First-principles data

When Zr2CoSb (P21/m) is calculated with r²SCAN, the abs(m_spin) on Co (SOC) is 1.22 μ_B. We ran r²SCAN on Ir₂Rh₂Co (Immm) and found that its abs(m_spin) on Co (SOC) is 1.90 μ_B and its abs(m_spin) on Ir (SOC) is 0.16 μ_B. When K3La2PuS6 (C2/m) is calculated with r2SCAN+rVV10, the abs(m_spin) on Pu (SOC) is 4.57 μ_B and the net spin moment with SOC is 4.86 μB per formula unit. When Pd₉V₂Hf (P4/mmm) is calculated with r²SCAN, the abs(m_spin) on V (SOC) is 1.87 μ_B. When Ni₅HfO₁₀B₂ (Pnma) is calculated with r2SCAN+U, the abs(m_spin) on Ni (SOC) is 1.68 μ_B. When Ra2CaNpO6 (C2/m) is calculated with r2SCAN+U, the abs(m_spin) on Np (SOC) is 0.98 μ_B. We ran r²SCAN on Ta₃Ti (P4/mmm) and found that its abs(m_spin) on Ti (SOC) is 0.64 μ_B. We ran r2SCAN+rVV10 on MnFeTe2 (P-4m2) and found that its abs(m_spin) on Mn (SOC) is 3.98 μ_B and its abs(m_spin) on Fe (SOC) is 3.21 μ_B. When PuCuAsF (P4/nmm) is calculated with r²SCAN, the abs(m_spin) on Pu (SOC) is 4.47 μ_B. We ran r2SCAN+U on MnBi₂₅O₄₀ (C2) and found that its abs(m_spin) on Mn (SOC) is 1.56 μ_B and its net spin moment with SOC is 2.00 μB per formula unit. We ran r²SCAN on Mn2RhIr6 (C2/m) and found that its abs(m_spin) on Mn (SOC) is 3.54 μ_B. When CrPb₂CsBr₈ (P1̄) is calculated with r2SCAN+U+rVV10, the abs(m_spin) on Cr (SOC) is 2.90 μ_B. When Pu₂AgKS₄ (Cmcm) is calculated with r²SCAN, the abs(m_spin) on Pu (SOC) is 4.57 μ_B. We ran r²SCAN on FeTa₅ (C2/m) and found that its abs(m_spin) on Fe (SOC) is 1.63 μ_B and its net spin moment with SOC is 0.44 μB per formula unit. When Cr₂Te₂ICl (Pmm2) is calculated with r2SCAN+rVV10, the abs(m_spin) on Cr (SOC) is 3.08 μ_B, the abs(m_spin) on Te (SOC) is 0.21 μ_B and the net spin moment with SOC is 6.12 μB per formula unit. We ran r²SCAN on MnCuSb2 (Amm2) and found that its abs(m_spin) on Mn (SOC) is 3.78 μ_B and its net spin moment with SOC is 3.66 μB per formula unit.